Calculated properties

Calculations on SrPdGe3 (Fmm2) with PET-MAD-S 1.6 (machine-learned potential) yield a cell volume (Z = 4) of 413.8 Å³.

With r2SCAN, we obtain for Cu1 Ni5 Zn2 (I4/mmm) a unit-cell volume (Z = 2) of 178.0 Å³.

Calculations on Mn1 N8 Sc3 Zr4 (C222) with r2SCAN yield a unit cell volume of 373.1 Å³ and a number of formula units Z of 2.

With r2SCAN, we obtain for ZnW2O6 (P42/mnm) a unit cell volume (18 atoms) of 196.7 Å³ and a volume per atom of 10.93 Å³.

Calculations on Cu1 Ga1 Se3 Zn1 (Cm) with PET-MAD-S 1.6 (machine-learned potential) yield a unit-cell volume (12 atoms) of 266.3 Å³.

With r2SCAN, we obtain for Li4Cd2Sn (R-3m) a unit-cell volume (hexagonal axes) of 388.5 Å³, a number of atoms in the cell of 21 and a volume per atom of 18.50 Å³.

With BLYP, we obtain for Ba1 Ca1 F2 (C2/m) a unit cell volume of 215.1 Å³ and a number of formula units Z of 2.

Calculations on In2S3 (C2/m) with LDA yield a cell volume V (Z = 4) of 515.6 Å³ and a volume per atom of 25.78 Å³.

With PBEsol, we obtain for Al4 Co4 Ta1 Ti1 (Cmmm) a unit cell volume of 261.6 Å³ and a number of atoms in the cell of 20.

With r2SCAN, we obtain for Ga3Al2As4Sb (Cm) a volume of the unit cell of 479.8 Å³, a number of formula units Z of 2 and a volume per atom of 23.99 Å³.

Calculations on Au2 Ba6 Pt1 (P21/c) with r2SCAN yield a unit cell volume (18 atoms) of 798.3 Å³.

Calculations on A15 Mo3Sn (Pm-3n) with r2SCAN yield a cell volume of 132.2 Å³ and a number of atoms in the cell of 8.